Computed values

1. RbAgSbCl6 in P312: r²SCAN+rVV10 energy above the hull (EAH) 91 meV atom⁻¹, E_coh 2.81 eV per atom, theoretical density 3.10 g/cm^3, E_form (SOC) -1.173 eV per atom
2. BaZn2Ga2 in I4/mmm: r²SCAN ε2^inter(0.5 eV) 30, ε2^inter(0.75 eV) 17, ε2^inter(1 eV) 19, ε2^inter(1.25 eV) 33, ε2^inter(1.5 eV) 32, ε2^inter(2 eV) 12
3. CuAu-ordered GaAs0.5P0.5 in P-4m2, P 2p3/2 core level: HSE06 binding energy with respect to the top of the valence band 128.19 eV
4. C12H10Se2 in P21/c: r²SCAN+D4 mean atomic volume 11.7 A^3/atom
5. EuAg2Zn3 in P6/mmm: r²SCAN ΔHf -0.24 eV per atom
6. Na6MgS4 in P63mc: r²SCAN splitting of the top two valence bands 0.08 eV
7. ordered Mg0.5Cd0.5Te0.25Se0.75 in C2: r²SCAN+rVV10 r2SCAN phonon thermal conductivity in the a direction at 300 K from Boltzmann transport theory 4.44 W/mK, κph(300 K) parallel to b from the Peierls–Boltzmann equation at the r²SCAN level 4.20 W/mK, c-axis κ_lat at 300 K from first-principles Boltzmann transport (r²SCAN) 4.42 W/mK, thermal-conductivity-weighted median phonon mean free path at 300 K from r2SCAN BTE calculations 125.7 nm, lattice contribution to the thermal conductivity at 300 K (directional average, single isotope per element, r2SCAN + BTE) 4.47 W/mK, four-phonon scattering rate of heat-carrying phonons normalized to their total rate at 300 K (Boltzmann equation, r2SCAN functional) 17.9 %
8. Rb3AgO3 in P-1: r²SCAN shortest Ag–O bond length 1.99 Å, shortest Rb–O bond length 2.70 Å
9. Ni2TiSi in P63/mmc: r²SCAN principal component of the electric field gradient at the nickel site -0.42 ×10²¹ V/m², nickel electric field gradient (EFG) asymmetry parameter 0.00, Ni quadrupolar coupling constant CQ (absolute value) 1.66 MHz, position of the highest-frequency peak in the nickel NQR spectrum 0.830 MHz, principal component of the electric field gradient at the titanium site -3.25 ×10²¹ V/m², titanium electric field gradient (EFG) asymmetry parameter 0.00
10. HfTa3Nb2C6 in P3m1: MACE-MPA-0 (machine-learned potential) lowest zone-center optical phonon frequency (negative if imaginary) 74.54 cm^-1
11. Zr2NiAs2 in P63/mmc: HSE06 with spin–orbit coupling undoped thermopower at 300 K with ∇T along a -11 μV/K, undoped thermopower at 600 K with ∇T along a -21 μV/K, undoped thermopower at 900 K with ∇T along a -26 μV/K, Sc (undoped, 300 K) -17 μV/K, Sc (undoped, 600 K) -33 μV/K, Sc (undoped, 900 K) -45 μV/K
12. AgIrSbO6 in P-31c: r²SCAN mean atomic volume 12.7 A^3/atom
13. NaZnP in P4/nmm, at a temperature of 300 K: r²SCAN phonon thermal conductivity along the a axis 3.6 W/mK, b-direction phonon thermal conductivity kph 3.6 W/mK, lattice thermal conductivity along the c axis 2.2 W/mK
14. mullite-type Bi2Ga2Al2O9: r²SCAN with spin–orbit coupling spin splitting ΔEVB 0.00 meV, k-linear spin-splitting coefficient of the valence band 0.00 eV Å, CB spin splitting 0.00 meV, spin-splitting coefficient α for conduction electrons 0.00 eV Å
15. Y2Ni5Si4 in Fmmm: HSE06 calculated energy band gap 0.00 eV
16. K4Y3NpS8 in R-3m: r²SCAN+rVV10 in-plane (ab) hole effective mass 1.5 m_e, mh* along c 33 m_e
17. Ti2FeRh2CuAl2 in P-4m2: HSE06 D(E) averaged from about 0.4 eV below to about 0.4 eV above EF 0.265 states/eV per atom
18. Ti2(SO4)3 in P-1: r²SCAN+U vibrational Helmholtz energy A_vib at 50 K 96 meV atom⁻¹, vibrational Helmholtz energy A_vib at 100 K 94 meV atom⁻¹, vibrational Helmholtz energy A_vib at 200 K 86 meV atom⁻¹, vibrational Helmholtz energy A_vib at 298 K 72 meV atom⁻¹, vibrational Helmholtz energy A_vib at 600 K -3 meV atom⁻¹, vibrational Helmholtz energy A_vib at 1000 K -152 meV atom⁻¹
19. TiTa6Nb in Amm2: r²SCAN elastic constant C44 46.6 GPa, elastic constant C55 60.1 GPa, elastic constant C66 61.1 GPa
20. Ca2Mg6Ge3 in P-62m: r²SCAN G-modulus 25.1 GPa, Young's modulus of elasticity 63.4 GPa, ν 0.27, theoretical density 2.83 g/cm^3, bulk modulus 45.0 GPa, universal anisotropy index A^U 0.49
21. ScHf6Zr in Amm2: r²SCAN bare intraband plasma frequency ħω_p 3.59 eV, unscreened plasma energy (minimum over polarisation directions) 3.44 eV, lowest volume plasmon energy Ep 8.87 eV, total solar absorptance of an opaque surface 42 %, visible light transmission (VLT) through a 10 nm film 18 %, spectral width of the indefinite-permittivity range 0.00 eV
22. Fe4Ni15As in C2/m: r²SCAN maximum local moment m_max 3.21 μ_B, spontaneous magnetization 1.21 T, absolute value of the spin polarization at EF 55 %, ferromagnetic stabilization energy relative to the lowest competing magnetic order 30 meV per magnetic atom
23. TiN/AlGaN2(0001): r²SCAN with HSE06 band edges (remark: this method failed its lab check) n-type Schottky barrier 2.07 eV, p-type Schottky barrier 2.12 eV
24. ramsdellite TiO2 in Pnma, (100) surface, 18.8 Å film: PBEsol surface energy γ 0.57 J/m2 [expt.: TiO2 (rutile, P42/mnm): mean surface energy 2.2 J/m² (surface enthalpy)]
25. HgIr2S4 in Fd-3m: r²SCAN splitting of the top two valence bands 0.00 eV
26. La3BeSbS7 in P63: r²SCAN Be quadrupolar coupling constant CQ (absolute value) 0.162 MHz, position of the highest-frequency peak in the beryllium NQR spectrum 0.081 MHz, principal component of the electric field gradient at the antimony site -11.2 ×10²¹ V/m², antimony electric field gradient (EFG) asymmetry parameter 0.00, Sb quadrupolar coupling constant CQ (absolute value) 147 MHz, position of the highest-frequency peak in the antimony NQR spectrum 44.0 MHz
27. NbMoO4 in Cmmm: r²SCAN+U highest spin moment in any atom-centred sphere 1.70 μ_B
28. TaFe4Cd in F-43m: LDA D(E) averaged from about 0.2 eV below to about 0.2 eV above EF 0.898 states/eV per atom, spin polarization near the Fermi level -19.30 %, maximum site-projected spin moment 1.383 μ_B
29. Rb3LiPtO4 in C2/c: r²SCAN principal component of the electric field gradient at the lithium site -0.151 ×10²¹ V/m², lithium electric field gradient (EFG) asymmetry parameter 0.19, Li quadrupolar coupling constant CQ (absolute value) 0.146 MHz, position of the highest-frequency peak in the lithium NQR spectrum 0.074 MHz
30. BaZnSi in C2/m: r²SCAN closest Si–Si contact distance 2.44 Å, shortest Zn–Si bond length 2.76 Å, shortest Ba–Zn bond length 3.19 Å
31. GeNb2Te4 in P21/c: r²SCAN with spin–orbit coupling spin splitting ΔEVB 0.00 meV, k-linear spin-splitting coefficient of the valence band 0.00 eV Å, CB spin splitting 0.00 meV, spin-splitting coefficient α for conduction electrons 0.00 eV Å
32. BaAu2P4 in Fddd, Se on P's site, in the growth that favours it most: r²SCAN with HSE06 band edges (remark: further charges may be stable) formation energy (charge +1, Fermi level at VBM) 1.70 eV, formation energy (charge -1, Fermi level at VBM) 3.80 eV